Li5ZnTl (R3m)
functional: DFT (r2SCAN)
unit-cell volume (hexagonal axes): 361.6 Å³
number of atoms in the cell: 21

MgPb3 (Pm-3m)
functional: EAM (force field)
unit-cell volume (4 atoms): 111.5 Å³

GaAs (gallium arsenide)
functional: DFT (PBEsol)
unit-cell volume: 181.4 Å³
number of atoms in the cell: 8
volume per atom: 22.68 Å³

Mo<sub>5</sub>WSi<sub>2</sub> (molybdenum tungsten silicide) (P-4m2, no. 115)
functional: r2SCAN-L
unit-cell volume: 118.1 Å³
number of formula units Z: 1
volume per atom: 14.77 Å³

tetragonal Ba2CuTeO6 (I4/mmm, No. 139)
functional: hybrid DFT (HSE06)
unit-cell volume: 271.8 Å³
number of formula units Z: 2

intermetallic LiCuSn<sub>2</sub> (P-3m1, no. 164)
functional: DFT (PBE)
unit-cell volume: 85.58 Å³
number of formula units Z: 1

BaVO<sub>3</sub>F (Pnma, no. 62)
functional: DFT (r2SCAN)
unit-cell volume (24 atoms): 340.3 Å³

Cu<sub>3</sub>InCr<sub>8</sub>S<sub>16</sub> (copper indium chromium sulfide) (R3m, no. 160)
functional: DFT (r2SCAN)
unit-cell volume (hexagonal axes): 1487 Å³
number of formula units Z: 3

FePd4Co3Pt (Cm)
functional: EAM (force field)
unit-cell volume (Z = 2): 239.0 Å³
volume per atom: 13.28 Å³

InGaAlAs<sub>3</sub> (indium gallium aluminum arsenide) (Imm2, no. 44)
functional: PW91
unit-cell volume: 305.3 Å³
number of formula units Z: 2

B2 AgSc (Pm-3m, no. 221)
functional: DFT (PBEsol)
unit-cell volume: 38.65 Å³
number of formula units Z: 1

Ga(OCN)<sub>3</sub> (Cm, no. 8)
functional: r2SCAN+rVV10
unit-cell volume: 280.6 Å³
number of formula units Z: 2

InP (indium phosphide) (R-3m, no. 166)
functional: PET-OMat-S (machine-learned potential)
unit-cell volume (hexagonal axes): 319.8 Å³
number of atoms in the cell: 12

intermetallic BaPdMnGa (R3m, no. 160)
functional: DFT (r2SCAN)
unit-cell volume (hexagonal axes): 300.0 Å³
number of formula units Z: 3

AgLaO<sub>2</sub> (silver lanthanum oxide) (R-3m, no. 166)
functional: DFT (PBEsol)
unit-cell volume (hexagonal axes): 227.2 Å³
number of atoms in the cell: 12
volume per atom: 18.94 Å³

Cu (Fm-3m)
functional: PET-OMAD-S (machine-learned potential)
unit-cell volume: 45.27 Å³
number of atoms in the cell: 4